First-principles data

Formula & Symmetry & Functional & Remark & Result \\
\hline
Rb2CO3 & P63/mcm & r²SCAN & - & cell volume (12 atoms) 206.5 Å³ \\
Cr$_{2}$B (dichromium boride) & I4/mcm, #140 & r²SCAN & - & cell volume 110.9 Å³; number of formula units Z 4 \\
Cd$_{2}$CoHgTe$_{4}$ & Pmm2, #25 & GGA-PBEsol & doubtful: it relaxed to a cell whose proportions differ from the given one's by over 8% & cell volume (Z = 1) 249.7 Å³ \\
LaZn$_{2}$Ge$_{2}$ & C2/m, #12 & MACE-MPA-0 (machine-learned potential) & - & cell volume (10 atoms) 201.5 Å³; volume per atom 20.15 Å³ \\
Hf$_{2}$SnO$_{6}$ & P2$_{1}$/c, #14 & r2SCANh & - & cell volume 417.2 Å³; number of atoms in the cell 36 \\
MgHfRh₂ & P4/mmm, #123 & r²SCAN & - & cell volume (Z = 1) 64.16 Å³ \\
TiV$_{3}$Cr$_{8}$ & P$\bar{4}$m2, #115 & GGA-PBEsol & - & cell volume 148.1 Å³; number of atoms in the cell 12 \\
BaSrHfTiO$_{6}$ & P4$_{2}$/mmc, #131 & MACE-MPA-0 (machine-learned potential) & - & cell volume 272.0 Å³; number of formula units Z 2; volume per atom 13.60 Å³ \\
Ti$_{2}$VCN$_{2}$ & P3m1, #156 & GGA-PBEsol & - & cell volume 54.88 Å³; number of atoms in the cell 6 \\
Ni4MnGe3 & I4/mmm & GGA-PBE & doubtful & cell volume 196.7 Å³; number of atoms in the cell 16 \\
CuAuGa2Te4 & I-4 & r²SCAN & - & cell volume (Z = 2) 458.2 Å³; volume per atom 28.64 Å³ \\
pyrite-type NiAs2 & Pa-3 & LDA & - & cell volume 181.6 Å³; number of formula units Z 4 \\
NbNiGe & Pnma, #62 & r²SCAN & - & cell volume (Z = 4) 169.6 Å³ \\
Cu$_{2}$RhF$_{6}$ & Pnnm, #58 & r²SCAN & - & cell volume (18 atoms) 230.6 Å³ \\
YHPo & P$\bar{6}$m2, #187 & HSE & - & cell volume (Z = 1) 61.80 Å³ \\
YAlN$_{2}$ & Pna2$_{1}$, #33 & HSE & - & cell volume (16 atoms) 218.2 Å³ \\